First-principles data

- Ni2HfSb (P63/mmc): r2SCAN unit cell volume 124.4 Å³, number of formula units Z 2, volume per atom 15.55 Å³
- RuB2 (Pmmn, no. 59): PBE unit cell volume (Z = 2) 54.22 Å³
- TaAg (P4/mmm, no. 123): AM05 unit cell volume 33.60 Å³, number of atoms in the cell 2
- La2Al2Ge (Cmcm, no. 63): r²SCAN+rVV10 volume of the unit cell 512.6 Å³, number of formula units Z 4
- ordered Ba0.5Ca0.5Al3.5Ga0.5 (P2, no. 3): SevenNet-l3i5 (machine-learned potential) conventional cell volume 225.2 Å³, number of atoms in the cell 10
- Co8AlTi3TcSi16O51 (P1, no. 1): r²SCAN+U+rVV10 cell volume V (80 atoms) 1193 Å³
- LiGaO2 (Pna21, no. 33): rVV10 unit cell volume 177.8 Å³, number of atoms in the cell 16
- ScC2 (P6/mmm, no. 191): PBE conventional cell volume (3 atoms) 25.13 Å³, volume per atom 8.376 Å³
- SrY4Ag5 (P4/mmm, no. 123): WC conventional cell volume 239.0 Å³, number of atoms in the cell 10
- BaGa2Te4 (Cccm, no. 66): r²SCAN+SOC unit cell volume 1011 Å³, number of atoms in the cell 28
- Sn2GeSiO8 (C2/m): PBE cell volume V 256.0 Å³, number of formula units Z 2
- rhombohedral NiF3 (R-3c, no. 167): PET-OMat-S (machine-learned potential) volume of the conventional unit cell (hexagonal axes, Z = 6) 280.4 Å³, volume per atom 11.68 Å³
- AlSb: LAK unit cell volume 246.1 Å³, number of atoms in the cell 8
- Cu3Au-type ScIr3: MS2 volume of the unit cell (4 atoms) 59.22 Å³, volume per atom 14.80 Å³
- ZrAuZn2 (Cmcm, no. 63): PBEsol unit cell volume 264.4 Å³, number of atoms in the cell 16, volume per atom 16.53 Å³
- ordered Ba0.5Sr2.5InGaSn2 (C2, no. 5): PBEsol unit-cell volume 900.5 Å³, number of atoms in the cell 28